Computed values

Compound; Space group; Case; Method; Remark; Surface energy [J/m²]
(331)-oriented cubic Co6 Pd1 Rh1 surface; Fm-3m; -; r2SCAN; -; 2.33
(001)-oriented monoclinic Cu2 Mg1 S1 Si1 Te3 surface; Cm; -; r²SCAN+rVV10; may be polar; 0.78
Cu3Sn; I4/mmm; (100) surface, 7.7 Å film; r2SCAN; -; 1.13
(001)-oriented orthorhombic In4 Pb1 Sr3 surface; Cmcm; top layer a half-occupied layer of SrPb, then Sr; r2SCAN; -; 0.66